Calculated properties

[r²SCAN+rVV10] AlBrCl5GaH4S2 in #1: modulus of rigidity = 6 GPa, elastic modulus (E) = 15 GPa
[r²SCAN+U] GeNi2O5Zn in #5: magnetic moment = 0.06 Bohr magnetons per atom
[r²SCAN+U] Cu4F8K in #12: plasma frequency ωp = 0.40 eV, root mean square (RMS) electron velocity on the Fermi surface = 0.26 ×10⁵ m/s, ρλ = 108 ×10⁻¹⁶ Ω m², lowest free-carrier plasma energy = 0.11 eV, highest plasma frequency ωp in any direction = 0.67 eV, resistivity–mean free path product along the best axis = 42.8 ×10⁻¹⁶ Ω m²
[r²SCAN with HSE06 band edges] BaO8P2Si in #12, interstitial Si (Si_{i}), in the growth that favours it most: formation energy at the VBM for charge state +4 = -5.35 eV, formation energy at the VBM for charge state +3 = -2.07 eV, formation energy at the VBM for charge state 0 = 6.73 eV, formation energy at the VBM for charge state -1 = 12.38 eV, formation energy at the VBM for charge state -2 = 18.08 eV
[HSE06+SOC] AsSb3Te6 in #11, electrons in the conduction band: Seebeck coefficient at 600 K and a carrier concentration of 1e+18 cm⁻³ = -199 uV/K, Seebeck coefficient at 600 K and a carrier concentration of 1e+19 cm⁻³ = -222 uV/K, Seebeck coefficient at 600 K and a carrier concentration of 1e+20 cm⁻³ = -100 uV/K, Seebeck coefficient at 600 K and a carrier concentration of 1e+21 cm⁻³ = -36 uV/K
[r²SCAN+U+rVV10] S2Se2VW in #187 (remark: without LO-TO splitting): highest optical phonon frequency at Γ = 427 1/cm
[r²SCAN+U] CuO6RaSi2 in #139: calculated energy gap = 2.58 eV
[r2SCAN meta-GGA] GeO6Te2 in #14, neutral vacancy on the O sublattice (VO), site 4e at 0.27 0.71 0.59, O-rich: defect formation energy without geometry optimisation = 3.62 eV, change in total magnetization = 0.0 μB
[r²SCAN+rVV10] film of cubic BaMoO3(110) on cubic CdS(110): shortest interatomic distance across the interface = 2.46 angstrom, interface dipole = -0.997 eV
[r²SCAN+rVV10 with HSE06 band edges] C6H4Ag2N8 in Pna21, H vacancy, site 4a at 0.15 0.78 0.26: number of unpaired electrons in the +1 charge state = 0.00, number of unpaired electrons in the 0 charge state = 1, number of unpaired electrons in the -1 charge state = 0.00
[r2SCAN meta-GGA] H3NNaO3P in #173, at 300 K: median vg of heat-carrying phonons = 3.1 km s⁻¹
[r²SCAN+SOC] Bi2Se4Sn in #166, electrons in the conduction band (remark: The undoped crystal's own electrons and holes change the coefficient by 10 μV/K or more up to 10¹⁸ per cm³ at 300 K, up to 10¹⁹ at 600 K and up to 10²⁰ at 900 K, and the second set's often at heavier doping and lower temperature too. Those values, of which some even have their sign reversed, hang on the gap, and on giving electrons and holes the same relaxation time. r2SCAN usually makes a gap too narrow. HSE06 gives these bands a gap of 0.20 eV): maximum S²σ/τ at 300 K = 1.6 ×10¹⁰ W/(m K² s), maximum S²σ/τ at 600 K = 5.8 ×10¹⁰ W/(m K² s), maximum S²σ/τ at 900 K = 18 ×10¹⁰ W/(m K² s)
[HSE06 hybrid DFT] Ag2Ir5 in #139: calculated energy gap = 0.00 eV
[HSE06 hybrid DFT] 2-MnP4, (10-1) surface, top layer P, then P and Mn, from the bulk band edges: surface ionization potential = 6.07 eV
[DFT (PBEsol)] CaCoGe2Ni in #119: a = 3.954 angstrom, cell parameter along the c axis = 10.14 angstrom
[HSE06 hybrid DFT] AsBeGeP in #24: calculated direct band gap = 1.760 eV
[HSE06 hybrid DFT] As2KO8Ta in #12: calculated energy gap = 4.62 eV
[r2SCAN meta-GGA] YScAu4 in P4/mmm: plasma frequency along the a axis = 4.6 eV, ħω_p,c = 4.2 eV
[HSE06 hybrid DFT] LiAgPo in F-43m: calculated energy gap = 0.46 eV
[r2SCAN meta-GGA] CuRh8Y3 in #160: reflectance (λ = 450 nm) = 59 %, reflectance (λ = 550 nm) = 67 %, reflectance (λ = 633 nm) = 67 %, reflectance (λ = 650 nm) = 67 %
[PET-OMat-S (machine-learned potential)] Ge4Hf3Ni2 in #12: G_VRH = 47.25 GPa, Hill-averaged Young's modulus = 127.5 GPa, frequency of the highest optical mode at Γ in the computed cell = 295.1 1/cm, isotropic Poisson ratio (VRH) = 0.349, polycrystalline longitudinal sound velocity = 4.375 km s⁻¹, aggregate shear-wave velocity VS = 2.109 km s⁻¹
[r²SCAN+rVV10] C3H5CdNO2S in #19: second-order elastic constant C11 = 69.1 GPa, second-order elastic constant C12 = 29.9 GPa, second-order elastic constant C13 = 18.5 GPa, second-order elastic constant C22 = 74.4 GPa, second-order elastic constant C23 = 21.3 GPa, second-order elastic constant C33 = 51.6 GPa
[r²SCAN+rVV10] a-(TiO2)0.883(Ta2O5)0.117 (remark: a learned potential made the glass): gravimetric density = 4.977 g/cm^3, elastic modulus (E) = 116.989 GPa, average cation CN = 5.729, mean bond length ⟨d⟩ = 1.947 angstrom, energy of formation from the elements = -3.231 eV per atom
[DFT (PBEsol)] Mo14N21Rb4 in #174: volumetric mass density = 6.70 g/cm^3, energy above the convex hull of competing phases = 40 meV per atom, density of states at the Fermi level = 0.43 per eV per atom